Computed values

Crystal & Space group & Method & Result \\
\hline
Na6SnO5 & I4mm & r2SCAN+SOC & energy separation of the spin-split valence bands 0.00 meV; spin-orbit-induced spin splitting in the conduction band 0.00 meV \\
BaAg$_2$SiTe$_3$S & Cm, #8 & r2SCAN+SOC & energy separation of the spin-split valence bands 8 meV; k-linear spin-splitting coefficient of the valence band 0.23 eV Å; spin-orbit-induced spin splitting in the conduction band 0.00 meV; k-linear conduction-band spin-splitting coefficient 0.13 eV Å \\
Ce(TeO$_3$)$_2$ & P2$_1$/c, #14 & r2SCAN+SOC & energy separation of the spin-split valence bands 0.00 meV; k-linear spin-splitting coefficient of the valence band 0.00 eV Å; spin-orbit-induced spin splitting in the conduction band 0.00 meV; k-linear conduction-band spin-splitting coefficient 0.00 eV Å \\
HgSnF$_6$ & R$\bar{3}$, #148 & r2SCAN+SOC & energy separation of the spin-split valence bands 0.00 meV; k-linear spin-splitting coefficient of the valence band 0.00 eV Å; spin-orbit-induced spin splitting in the conduction band 0.00 meV; k-linear conduction-band spin-splitting coefficient 0.00 eV Å \\